Task: estimate the r²SCAN+rVV10 result for amorphous Ge24Te76 (remark: a learned potential made the glass).
Answer: harmonic lattice specific heat C$_{V}$ at 100 K 0.175 J/g·K, harmonic lattice specific heat C$_{V}$ at 150 K 0.196 J/g·K, harmonic lattice specific heat C$_{V}$ at 200 K 0.205 J/g·K, harmonic lattice specific heat C$_{V}$ at 250 K 0.209 J/g·K, harmonic lattice specific heat C$_{V}$ at 300 K 0.212 J/g·K and harmonic lattice specific heat C$_{V}$ at 400 K 0.214 J/g·K

Task: estimate the r²SCAN+rVV10 result for YZrLuTiO$_{x}$ glass (Y:Zr:Lu:Ti = 51:29:12:8) (remark: a learned potential made the glass).
Answer: harmonic lattice specific heat C$_{V}$ at 100 K 0.175 J/g·K, harmonic lattice specific heat C$_{V}$ at 150 K 0.269 J/g·K, harmonic lattice specific heat C$_{V}$ at 200 K 0.339 J/g·K, harmonic lattice specific heat C$_{V}$ at 250 K 0.389 J/g·K, harmonic lattice specific heat C$_{V}$ at 300 K 0.424 J/g·K and harmonic lattice specific heat C$_{V}$ at 400 K 0.467 J/g·K

Q: What does DFT-r2SCAN give for amorphous Fe80B15Zr5 (remark: a learned potential made the glass)?
A: The harmonic lattice specific heat C$_{V}$ at 500 K is 0.468 J/g·K and the harmonic lattice specific heat C$_{V}$ at 600 K is 0.475 J/g·K.

Q: What does r²SCAN+rVV10 give for Si-Al-La-O-N glass (cation ratio Si:Al:La = 41:30:29, N/(N+O) = 0.32) (remark: a learned potential made the glass)?
A: The harmonic lattice specific heat C$_{V}$ at 100 K is 0.188 J/g·K, the harmonic lattice specific heat C$_{V}$ at 150 K is 0.288 J/g·K, the harmonic lattice specific heat C$_{V}$ at 200 K is 0.371 J/g·K, the harmonic lattice specific heat C$_{V}$ at 250 K is 0.439 J/g·K, the harmonic lattice specific heat C$_{V}$ at 300 K is 0.493 J/g·K and the harmonic lattice specific heat C$_{V}$ at 400 K is 0.571 J/g·K.

Q: What does r²SCAN+rVV10 give for SiLaZrO$_{x}$ glass (Si:La:Zr = 50:25:25) (remark: a learned potential made the glass)?
A: The harmonic lattice specific heat C$_{V}$ at 100 K is 0.200 J/g·K, the harmonic lattice specific heat C$_{V}$ at 150 K is 0.299 J/g·K, the harmonic lattice specific heat C$_{V}$ at 200 K is 0.377 J/g·K, the harmonic lattice specific heat C$_{V}$ at 250 K is 0.438 J/g·K, the harmonic lattice specific heat C$_{V}$ at 300 K is 0.486 J/g·K and the harmonic lattice specific heat C$_{V}$ at 400 K is 0.554 J/g·K.

Q: What does r²SCAN+rVV10 give for AlMgZrO$_{x}$ glass (Al:Mg:Zr = 60:34:6) (remark: a learned potential made the glass)?
A: The harmonic lattice specific heat C$_{V}$ at 100 K is 0.235 J/g·K, the harmonic lattice specific heat C$_{V}$ at 150 K is 0.409 J/g·K, the harmonic lattice specific heat C$_{V}$ at 200 K is 0.559 J/g·K, the harmonic lattice specific heat C$_{V}$ at 250 K is 0.679 J/g·K, the harmonic lattice specific heat C$_{V}$ at 300 K is 0.772 J/g·K and the harmonic lattice specific heat C$_{V}$ at 400 K is 0.897 J/g·K.

Task: estimate the r²SCAN+rVV10 result for amorphous In64Ga36 oxide (remark: a learned potential made the glass).
Answer: harmonic lattice specific heat C$_{V}$ at 500 K 0.459 J/g·K and harmonic lattice specific heat C$_{V}$ at 600 K 0.473 J/g·K

Q: What does r²SCAN+rVV10 give for Si-B-O-N glass (cation ratio Si:B = 91:9, N/(N+O) = 0.71) (remark: a learned potential made the glass)?
A: The harmonic lattice specific heat C$_{V}$ at 500 K is 0.977 J/g·K and the harmonic lattice specific heat C$_{V}$ at 600 K is 1.05 J/g·K.